DFT results

Formula  Space group  Case  Theory  Remark  Top optical phonon [cm⁻¹]
S$_{3}$Sn$_{2}$Te  P$\bar{3}$m1  biaxial ε$_{∥}$ = -0.5%, (0001) plane  SevenNet-0+D3(BJ) (machine-learned potential)  without LO-TO splitting  267